Computed values

1. InV₂Hf (P4/mmm), on the lattice of HfZr2In: r²SCAN bulk modulus B0 40 GPa